First-principles data

Formula  Symmetry  Theory  Remark  Result
La$_{3}$AuGa$_{3}$Ge$_{2}$  P$\bar{6}$2m, No. 189  PET-MAD-S 1.6 (machine-learned potential)  -  unit cell volume 211.3 Å³; number of formula units Z 1
Zr3Pd5In  P4/nmm  DFT (r2SCAN)  -  unit cell volume 322.7 Å³; number of formula units Z 2; volume per atom 17.93 Å³
Fr2PSe5  P-1  r2SCAN+rVV10  -  unit cell volume 572.0 Å³; number of formula units Z 2
CuMnF$_{6}$  P4$_{2}$nm, No. 102  PBE+U  -  unit cell volume (Z = 2) 198.9 Å³
ReMnSi  Pnma, No. 62  DFT (r2SCAN)  -  unit cell volume 154.7 Å³; number of formula units Z 4
AlB$_{7}$N$_{8}$  Imm2, No. 44  GFN1-xTB (tight binding)  doubtful: it relaxed to a cell whose proportions differ from the given one's by over 8%  unit cell volume 340.4 Å³; number of formula units Z 2; volume per atom 10.64 Å³
WFeGe  F-43m  r2SCAN+rVV10  -  unit cell volume 173.3 Å³; number of formula units Z 4
cubic perovskite NH$_{4}$MnCl$_{3}$  P$\bar{4}$3m, No. 215  r2SCAN+rVV10  -  unit cell volume 124.0 Å³; number of formula units Z 1
TiP$_{2}$O$_{6}$F$_{2}$  P$\bar{3}$m1, No. 164  SevenNet-l3i5+D3(BJ) (machine-learned potential)  -  unit cell volume (Z = 1) 143.4 Å³
CaSc$_{2}$I$_{6}$  P312, No. 149  r2SCAN+rVV10  -  unit cell volume (9 atoms) 329.8 Å³
Ca4Pd3Zn  I4/mcm  DFT (r2SCAN)  -  unit cell volume (Z = 4) 714.9 Å³
BaAs2O4  R-3m  MACE-MPA-0+D3(BJ) (machine-learned potential)  -  unit cell volume (hexagonal axes) 357.4 Å³; number of atoms in the cell 21
Pd$_{5}$Pb  P$\bar{3}$m1, No. 164  DFT (r2SCAN)  -  unit cell volume 389.0 Å³; number of formula units Z 4
LaCu6In6  Immm  DFT (r2SCAN)  -  unit cell volume (26 atoms) 467.7 Å³; volume per atom 17.99 Å³
chalcopyrite cadmium tin phosphide  -  DFT-PBEsol  -  unit cell volume 400.8 Å³; number of formula units Z 4
L10 PdAu  -  PET-OMat-S (machine-learned potential)  -  unit cell volume (Z = 1) 33.10 Å³